| compound | symmetry | method | result |
|---|---|---|---|
| K2AsOF5 | I4mm, no. 107 | DFT (r2SCAN) | absolute value of the nuclear quadrupole coupling constant of arsenic 113 MHz; maximum arsenic nuclear quadrupole resonance (NQR) frequency 56.3 MHz; EFG V_zz (O) 15.4 ×10²¹ V/m²; EFG asymmetry parameter η at the O site 0.00; absolute value of the nuclear quadrupole coupling constant of oxygen 9.51 MHz; maximum oxygen nuclear quadrupole resonance (NQR) frequency 2.85 MHz |
| Y2BeAlBO7 | P21 | DFT (r2SCAN) | absolute value of the nuclear quadrupole coupling constant of aluminum 3.64 MHz; maximum aluminum nuclear quadrupole resonance (NQR) frequency 1.03 MHz; EFG V_zz (B) -0.67 ×10²¹ V/m²; EFG asymmetry parameter η at the B site 0.69; absolute value of the nuclear quadrupole coupling constant of boron 0.657 MHz; maximum boron nuclear quadrupole resonance (NQR) frequency 0.354 MHz |
| LaAlGe | P63/mmc, no. 194 | DFT (r2SCAN) | absolute value of the nuclear quadrupole coupling constant of aluminum 3.46 MHz; maximum aluminum nuclear quadrupole resonance (NQR) frequency 1.04 MHz; EFG V_zz (Ge) -1.95 ×10²¹ V/m²; EFG asymmetry parameter η at the Ge site 0.00; absolute value of the nuclear quadrupole coupling constant of germanium 9.22 MHz; maximum germanium nuclear quadrupole resonance (NQR) frequency 1.54 MHz |
| BaAsF5 | Pbcm, no. 57 | DFT (r2SCAN) | absolute value of the nuclear quadrupole coupling constant of arsenic 142 MHz; maximum arsenic nuclear quadrupole resonance (NQR) frequency 71.0 MHz |
| Ba2CaSi4B2O14 | I-42m | DFT (r2SCAN) | absolute value of the nuclear quadrupole coupling constant of calcium 3.36 MHz; maximum calcium nuclear quadrupole resonance (NQR) frequency 0.719 MHz; EFG V_zz (Si) -2.92 ×10²¹ V/m²; EFG asymmetry parameter η at the Si site 0.66; EFG V_zz (B) 0.33 ×10²¹ V/m²; EFG asymmetry parameter η at the B site 0.61 |
| Rb3KCaCl6 | R-3c, no. 167 | r2SCAN+rVV10 | absolute value of the nuclear quadrupole coupling constant of potassium 2.51 MHz; maximum potassium nuclear quadrupole resonance (NQR) frequency 1.26 MHz; EFG V_zz (Ca) -0.26 ×10²¹ V/m²; EFG asymmetry parameter η at the Ca site 0.00; absolute value of the nuclear quadrupole coupling constant of calcium 0.256 MHz; maximum calcium nuclear quadrupole resonance (NQR) frequency 0.055 MHz |
| GdRu4B4 | I41/acd, no. 142 | DFT (r2SCAN) | absolute value of the nuclear quadrupole coupling constant of ruthenium 63.0 MHz; maximum ruthenium nuclear quadrupole resonance (NQR) frequency 17.1 MHz; EFG V_zz (B) 0.41 ×10²¹ V/m²; EFG asymmetry parameter η at the B site 0.79; absolute value of the nuclear quadrupole coupling constant of boron 0.400 MHz; maximum boron nuclear quadrupole resonance (NQR) frequency 0.220 MHz |
| Ca2ZrPd9 | P4/mmm, no. 123 | DFT (r2SCAN) | absolute value of the nuclear quadrupole coupling constant of zirconium 0.469 MHz; maximum zirconium nuclear quadrupole resonance (NQR) frequency 0.141 MHz |
| MgNiRh | Imma, no. 74 | DFT (r2SCAN) | absolute value of the nuclear quadrupole coupling constant of nickel 3.69 MHz; maximum nickel nuclear quadrupole resonance (NQR) frequency 1.88 MHz; EFG V_zz (Rh) -2.51 ×10²¹ V/m²; EFG asymmetry parameter η at the Rh site 0.07 |
| NbVMo3 | Cmcm, no. 63 | DFT (r2SCAN) | absolute value of the nuclear quadrupole coupling constant of vanadium 0.978 MHz; maximum vanadium nuclear quadrupole resonance (NQR) frequency 0.209 MHz |
| Ba2ThS6 | P42/nmc, no. 137 | r2SCAN+rVV10 | absolute value of the nuclear quadrupole coupling constant of thorium 645 MHz; maximum thorium nuclear quadrupole resonance (NQR) frequency 193 MHz |
| RbCaAcCl6 | P-31c | r2SCAN+rVV10 | absolute value of the nuclear quadrupole coupling constant of calcium 0.208 MHz; maximum calcium nuclear quadrupole resonance (NQR) frequency 0.045 MHz; EFG V_zz (Ac) 11.8 ×10²¹ V/m²; EFG asymmetry parameter η at the Ac site 0.00; EFG V_zz (Cl) -2.40 ×10²¹ V/m²; EFG asymmetry parameter η at the Cl site 0.41 |